DFT results

Crystal & Space group & System & Method & Isotropically averaged lattice contribution to the thermal conductivity at 300 K (vdW-corrected r2SCAN) [W/(m·K)] & Lowest directional κ$_L$ at 300 K (r2SCAN, phonon BTE) [W/(m·K)] & Lattice thermal conductivity anisotropy ratio κ$_{max}$/κ$_{min}$ at 300 K (BTE, r2SCAN) & r2SCAN BTE mode-averaged phonon linewidth normalized by frequency at 300 K [%] & r2SCAN BTE coherent share of κ$_{lat}$ at 300 K [%] \\
\hline
Cs3RbPb2Ge2 & C2 & temperature: 300 & Boltzmann equation in r2SCAN+rVV10 & 0.18 & 0.16 & 1.26 & 7.61 & 53.20 \\